Simulation summary

* Si/Ge₀.₆₂₅Si₀.₃₇₅ interface on a (110) Si substrate: HSE06+SOC E_c(Ge0.625Si0.375) - E_c(Si) 0.131 eV, E_v(Si) - E_v(Ge0.625Si0.375) -0.678 eV, computed E_g(Si) 1.123 eV, computed E_g(Ge0.625Si0.375) 0.575 eV
* In0.6875Al0.3125P/Zn0.75Mg0.25S0.25Se0.75 on Ge(110): HSE06+SOC (remark: this method failed a lab check: barrier for electrons) E_c(Zn₀.₇₅Mg₀.₂₅S₀.₂₅Se₀.₇₅) - E_c(In₀.₆₈₇₅Al₀.₃₁₂₅P) -0.0904 eV
* LaY₀.₂₅Al₀.₇₅O₃/SrSnO₃ interface on a (001) LaGa₀.₅In₀.₅O₃ substrate: a dielectric-dependent hybrid+SOC (remark: this method failed a lab check: barrier for electrons) E_c(SrSnO3) - E_c(LaY0.25Al0.75O3) -2.602 eV